DFT results

Crystal	Symmetry	Theory	Resistivity × MFP, worst axis [×10⁻¹⁶ Ω m²]
monoclinic PdAu$_{3}$Ga$_{2}$ intermetallic	C2/m	r2SCAN	17.9